Simulation summary

| crystal | symmetry | theory | remark | result |
|---|---|---|---|---|
| Pm-3m LaZn(100) on Ibam SiSe2(010) | - | r2SCAN+rVV10 | this method failed a lab check: work of separation | work of separation 2.42 J/m2 |
| trigonal Sr₃Mn₄O₁₂ | P3̄m1, No. 164 | r²SCAN | - | paramagnetic Curie–Weiss temperature -53 K |